Computed values

Task: estimate the PBEsol+DMFT result for ScTi2N3 (P-3m1).
Answer: Sommerfeld coefficient γ 5.886 mJ/(mol K²)

Task: estimate the PBEsol+DMFT result for Ca3Cr2O7 (I4/mmm) (remark: not the ground state).
Answer: Sommerfeld coefficient γ 94.19 mJ/(mol K²)

Task: estimate the PBEsol+DMFT result for Co2Sn3 (P-3m1).
Answer: Sommerfeld coefficient γ 7.595 mJ/(mol K²)

Q: What does PBEsol+DMFT give for NiCo4Ge2 (R-3m)?
A: The Sommerfeld coefficient γ is 35.560 mJ/(mol K²).

Q: What does PBEsol+DMFT give for CoNi5 (P-62m) ((0001) in-plane biaxial strain of -1%)?
A: The Sommerfeld coefficient γ is 136.68 mJ/(mol K²).

Q: What does PBEsol+DMFT give for Co2Al2Si (P-3m1)?
A: The Sommerfeld coefficient γ is 8.885 mJ/(mol K²).

Q: What does PBEsol+DMFT give for Ta2VCN2 (Ama2)?
A: The Sommerfeld coefficient γ is 4.314 mJ/(mol K²).

Q: What does PBEsol+DMFT give for MoRu3Al2 (Cmmm)?
A: The Sommerfeld coefficient γ is 5.292 mJ/(mol K²).

Task: estimate the PBEsol+DMFT result for CrFeIr6 (Pmma) (remark: not the ground state).
Answer: Sommerfeld coefficient γ 41.152 mJ/(mol K²)

Task: estimate the PBEsol+DMFT result for Ti2PSb (P63/mmc) (-2% uniaxial strain along [11-20]).
Answer: Sommerfeld coefficient γ 4.268 mJ/(mol K²)

Task: estimate the PBEsol+DMFT result for TiCo2Ge (P4/mmm).
Answer: Sommerfeld coefficient γ 14.096 mJ/(mol K²)

Task: estimate the PBEsol+DMFT result for Co3CuIn4 (P3m1).
Answer: Sommerfeld coefficient γ 164.48 mJ/(mol K²)

Task: estimate the PBEsol+DMFT result for FeCo2In4 (I4/mmm).
Answer: Sommerfeld coefficient γ 28.434 mJ/(mol K²)

Q: What does PBEsol+DMFT give for RuW2N3 (Cm)?
A: The Sommerfeld coefficient γ is 4.734 mJ/(mol K²).

Task: estimate the PBEsol+DMFT result for NbAg2Au2 (Cm).
Answer: Sommerfeld coefficient γ 15.155 mJ/(mol K²)

Task: estimate the PBEsol+DMFT result for Sr2CoGe (R3m) (using the Sr2IrGe cell parameters).
Answer: Sommerfeld coefficient γ 12.632 mJ/(mol K²)